First-principles data

Within the study of a defect in DD-RSH-CAM (with r2SCAN+rVV10's lattice and size correction), the point defect Geᵢ in S₂Si (P2₁/c) is found to have a defect's donor level by DD-RSH-CAM, below the conduction-band bottom of 2.83 eV, a defect's acceptor level by DD-RSH-CAM, above the valence-band top of 4.20 eV and a defect's deepest level by DD-RSH-CAM, from the nearer band edge of 2.18 eV.

Within the study of a defect in DD-RSH-CAM (with r2SCAN+rVV10's lattice and size correction), In on Mg's site in Mg3CdTe4 (P-4m2) is found to have a defect's donor level by DD-RSH-CAM, below the conduction-band bottom of 0.80 eV, a defect's acceptor level by DD-RSH-CAM, above the valence-band top of 2.57 eV and a defect's deepest level by DD-RSH-CAM, from the nearer band edge of 0.80 eV.

The point defect Pᵢ in AsGa was studied in the study of a defect in DD-RSH-CAM (with r2SCAN's lattice and size correction), where its defect's donor level by DD-RSH-CAM, below the conduction-band bottom equals 0.92 eV, its defect's acceptor level by DD-RSH-CAM, above the valence-band top equals 1.03 eV and its defect's deepest level by DD-RSH-CAM, from the nearer band edge equals 0.61 eV.

The point defect Hᵢ in chalcopyrite CuGaTe₂ was studied in the study of a defect in DD-RSH-CAM (with r2SCAN's lattice and size correction), where its defect's donor level by DD-RSH-CAM, below the conduction-band bottom equals 1.07 eV, its defect's acceptor level by DD-RSH-CAM, above the valence-band top equals 0.75 eV, its defect's deepest level by DD-RSH-CAM, from the nearer band edge equals 0.75 eV and its formation energy of interstitial H⁺ at the valence-band top, from H2 gas, by DD-RSH-CAM equals 1.44 eV.